{"formula": "Y16CoW7O48", "sg": "P1", "xc": "DFT (r2SCAN)", "volume [Å³ per atom]": 12.9}
{"formula": "Ca4Zn3Ga", "sg": "R-3m", "xc": "DFT (r2SCAN)", "optical reflectivity R at 450 nm [%]": 60, "optical reflectivity R at 550 nm [%]": 54, "optical reflectivity R at 633 nm [%]": 55, "optical reflectivity R at 650 nm [%]": 56}
{"formula": "β-GaS", "case": "p-type conduction", "xc": "HSE06 with spin–orbit coupling", "Seebeck coefficient S at T = 600 K and doping concentration 1e+18 cm⁻³ [μV/K]": 579, "Seebeck coefficient S at T = 600 K and doping concentration 1e+19 cm⁻³ [μV/K]": 382, "Seebeck coefficient S at T = 600 K and doping concentration 1e+20 cm⁻³ [μV/K]": 190}
{"formula": "YOF(0001) grown on Pt(100)", "xc": "r2SCAN+rVV10", "remark": "an idealized interface; this method failed its lab check", "inverse interfacial capacitance density in the static limit [m²/F]": 0.8, "relaxed-ion interfacial contribution to the equivalent oxide thickness [Å]": 0.3}
{"formula": "chalcopyrite-type LiPN2(110) surface", "case": "terminated by N over LiP", "xc": "DFT (r2SCAN)", "occupied surface-state energy relative to the VBM [eV]": 0.50, "energy of the lowest unoccupied surface state below the CBM [eV]": 0.43, "directionally averaged tensile surface stress [N/m]": -0.2}
{"formula": "SrNiP2O7", "sg": "P21/c", "case": "temp. 600 K", "xc": "r2SCAN+U", "grain-interior phonon thermal conductivity parallel to a at 100 nm grain size [W/m·K]": 1.4, "b-axis lattice thermal conductivity of a single 100 nm grain [W/m·K]": 1.5, "intragrain lattice thermal conductivity along c for a grain size of 100 nm [W/m·K]": 1.3}
{"formula": "Li2Ni31O32", "sg": "P-3m1", "xc": "r2SCAN+U", "largest atom-resolved magnetic moment [μB]": 1.67, "magnetic polarization J [T]": 0.04, "FM stabilisation energy against the most favourable competing order [meV per magnetic atom]": -105}
{"formula": "O3-NaScO2", "sg": "R-3m", "case": "n-type carriers", "xc": "r2SCAN with spin–orbit coupling", "Seebeck coefficient S at T = 900 K and doping concentration 1e+18 cm⁻³ [μV/K]": -775, "Seebeck coefficient S at T = 900 K and doping concentration 1e+19 cm⁻³ [μV/K]": -576, "Seebeck coefficient S at T = 900 K and doping concentration 1e+20 cm⁻³ [μV/K]": -379, "Seebeck coefficient S at T = 900 K and doping concentration 1e+21 cm⁻³ [μV/K]": -193}
{"formula": "BaNd2MnSeS4", "sg": "I4/mcm", "xc": "DFT (r2SCAN)", "remark": "4f moments left out", "largest atom-resolved magnetic moment [μB]": 4.01, "magnetic polarization J [T]": 0.00, "FM stabilisation energy against the most favourable competing order [meV per magnetic atom]": -29}
{"formula": "Cs2NaVSe4", "sg": "P21/m", "xc": "r2SCAN+rVV10 shifted to the HSE06 gap", "n (λ = 589 nm, E at 28° to a)": 2.65, "refractive index n for 589 nm light polarised at 27° to the c axis": 2.74, "refractive index along the b axis at 589 nm": 2.98}
{"formula": "Cs2PbMgI6", "sg": "Fm-3m", "xc": "r2SCAN+rVV10", "energy separation between the two highest valence bands [eV]": 0.00}
{"formula": "BiCuO3", "sg": "P21/c", "case": "temp. 300 K", "xc": "DFT (r2SCAN)", "median mean free path Λ of thermal energy carriers [nm]": 27, "v_median of heat-carrying phonons [km s⁻¹]": 1.7, "thermal-conductivity-weighted median phonon lifetime [ps]": 15}